DFT results

compound, symmetry, case, measured, functional, remark, result
nadorite (PbSbO2Cl), -, conduction electrons, -, r²SCAN with spin–orbit coupling, -, (S²σ/τ)_max at T = 900 K subject to abs(S) ≥ 100 μV/K 13 ×10¹⁰ W/(m K² s)
stannous telluride (SnTe), "Pnma, no. 62", 300 K, -, r²SCAN+rVV10, -, median heat-carrier speed in the most thermally conductive direction 1.1 km s⁻¹; median relaxation time τ of the heat carriers in the direction of maximum thermal conductivity 8.9 ps
ScVCo2Sb2, Pmn21, -, -, DFT (r2SCAN), -, elastic shear modulus 77.7 GPa; Young's modulus (Y) 196 GPa; Poisson ratio 0.26; mass density 7.40 g/cc; K 138 GPa; universal anisotropy 0.09
Na3AuIn3O8, C2/m, -, -, hybrid DFT (HSE06), -, max abs(m) in Au atomic spheres 0.31 μ_B; max abs(m) in O atomic spheres 0.28 μ_B
In5RhEr, "P4/mmm, no. 123", -, -, DFT (r2SCAN), -, DOS within ~0.2 eV of EF 0.896 states/eV per atom; spin polarisation in the vicinity of the Fermi level -68.14 %; largest on-site spin moment 2.527 μ_B
ZnPt2Zr, "Fm-3m, no. 225", -, -, DFT (r2SCAN), -, C11 181 GPa; C12 182 GPa; C44 20.8 GPa
Co5Fe2Si(100) surface, "Pbam, no. 55", 12.0 Å thick, -, r²SCAN+rVV10, doubtful: it includes the strain energy of another functional's geometry, surface energy σ 2.81 J/m2
PtRb2I4, "I4/mmm, no. 139", -, -, r²SCAN+rVV10 shifted to the HSE06 gap, -, long-wavelength limit of the optical refractive index n∞ 1.93; optical dielectric constant 3.73; refractive index n (λ = 589 nm) 2.01; long-wavelength Δn 0.284; Δn(589 nm) 0.353; threshold energy for direct absorption of 1 per micrometer 3.33 eV
Al4Hf2ZrC6, R-3m, -, -, HISS, -, DOS within ~0.4 eV of EF 0.087 states/eV per atom
IrY3Se2, "Fddd, no. 70", -, -, DFT (r2SCAN), -, heat of formation -1.67 eV/atom
C4H14CdCl4N2, "P21/c, no. 14", hole transport, -, r²SCAN with spin–orbit coupling, -, Seebeck coefficient at 600 K and a carrier concentration of 1e+18 cm⁻³ 759 μV/K; Seebeck coefficient at 600 K and a carrier concentration of 1e+19 cm⁻³ 561 μV/K; Seebeck coefficient at 600 K and a carrier concentration of 1e+20 cm⁻³ 362 μV/K; Seebeck coefficient at 600 K and a carrier concentration of 1e+21 cm⁻³ 158 μV/K
CuZn2GaTe4, P2221, (210) surface, -, DFT (r2SCAN), -, surface energy σ 0.35 J/m2
Hf6CN5, "R-3, no. 148", "C_N⁰ defect (site 2 of 3), 48-atom supercell, elemental reference states", -, DFT (r2SCAN), -, formation energy 1.92 eV
LaK3F7, "Cm, no. 8", -, -, DFT (r2SCAN), -, ⟨V_Bader⟩(K) 19.6 Å³; ⟨V_Bader⟩(La) 19.0 Å³; ⟨V_Bader⟩(F) 17.4 Å³
iron(III) titanate (Fe2TiO5), "P1, no. 1", -, "Fe2TiO5 (pseudobrookite, Cmcm): density 4.39 g/cm³ (calculated from unit cell, X-ray)", r²SCAN+U, -, energy above the convex hull 25 meV/atom; mass density 4.34 g/cc
Ga2SeS, R3m, -, -, DFT (PBEsol), -, Hill shear modulus 25.35 GPa; Young's modulus (Voigt–Reuss–Hill average) 64.45 GPa; C11 95.62 GPa; C12 37.43 GPa; C13 20.84 GPa; C33 78.93 GPa